Simulation summary

## Ir3 Si2 Sr1 (space group Imma)
r2SCAN results
interband ε2 (0.5 eV): 40
interband ε2 (0.75 eV): 26
interband ε2 (1 eV): 26
interband ε2 (1.25 eV): 25
interband ε2 (1.5 eV): 17
interband ε2 (2 eV): 10

## C1 Fe2 Mn1 Ta1 (space group P4/mmm)
r2SCAN results
interband ε2 (3 eV): 25
interband ε2 (5 eV): 11